Computed values

At the HSE level, the lutetium self-interstitial (Lu$_\text{i}$) in scheelite-type LuVO$_{4}$ [I4$_{1}$/a] (remark: further charges may be stable) shows a transition level above valence band (+3/+2) of 2.30 eV, a transition level below conduction band (+3/+2) of 1.87 eV, a transition level above valence band (+2/0) of 2.77 eV and a transition level below conduction band (+2/0) of 1.41 eV.
At the r2SCAN with HSE06 band edges level, silicon incorporated on the sulfur sublattice (Si$_\text{S}$) in zinc-blende ZnS [F-43m] shows a transition level above valence band (-1/-2) of 2.64 eV and a transition level below conduction band (-1/-2) of 0.73 eV.
According to PBE0, the chlorine-vacancy pair (Cl$_\text{O}$–V$_\text{Zr}$) in monoclinic ZrO$_{2}$ (remark: Cl_O–v_Zr can rearrange into a lower defect) has a transition level above valence band (-1/-3) of 2.40 eV.
At the HSE level, a vacancy on the nitrogen sublattice (V$_\text{N}$) in LiAl(NH$_{2}$)$_{4}$ [P2$_{1}$/c] (atomic position 4e: 0.21, 0.54, 0.23) (remark: further charges may be stable) shows a transition level above valence band (+1/0) of 3.52 eV and a transition level below conduction band (+1/0) of 1.48 eV.
At the r2SCAN+rVV10 with HSE06 band edges level, a tellurium antisite on the aluminum site (Te$_\text{Al}$) in CaAl$_{2}$Te$_{4}$ [P4/nbm] (crystallographic site 2d, (x, y, z) = (0.75, 0.25, 0.5)) shows a transition level above valence band (+1/0) of 0.99 eV, a transition level below conduction band (+1/0) of 0.98 eV, a transition level above valence band (0/-1) of 1.39 eV, a transition level below conduction band (0/-1) of 0.59 eV, a transition level above valence band (-1/-3) of 1.89 eV and a transition level below conduction band (-1/-3) of 0.09 eV.
According to r2SCAN with HSE06 band edges, a selenium antisite on the aluminum site (Se$_\text{Al}$) in defect chalcopyrite ZnAl$_{2}$Se$_{4}$ (crystallographic site 2b, atomic coordinates (0, 0, 0.5)) (remark: further charges may be stable) has a transition level above valence band (+1/0) of 1.15 eV, a transition level below conduction band (+1/0) of 2.15 eV, a transition level above valence band (0/-1) of 1.77 eV, a transition level below conduction band (0/-1) of 1.53 eV, a transition level above valence band (-1/-2) of 2.70 eV and a transition level below conduction band (-1/-2) of 0.60 eV.
According to r2SCAN with HSE06 band edges, hydrogen in an interstitial position (H$_\text{i}$) in Ag$_{2}$Ga$_{2}$TeS$_{3}$ [C2] has a transition level above valence band (+1/-1) of 1.46 eV and a transition level below conduction band (+1/-1) of 0.45 eV.
According to r2SCAN with HSE06 band edges, a vacancy on the nitrogen sublattice (V$_\text{N}$) in GaAl$_{7}$N$_{8}$ [Cm] (crystallographic site 4b, atomic coordinates (0.15, 0.25, 0.17)) has a transition level above valence band (+3/+2) of 0.76 eV, a transition level below conduction band (+3/+2) of 4.47 eV, a transition level above valence band (+2/+1) of 0.85 eV, a transition level below conduction band (+2/+1) of 4.38 eV, a transition level above valence band (+1/0) of 4.00 eV and a transition level below conduction band (+1/0) of 1.22 eV.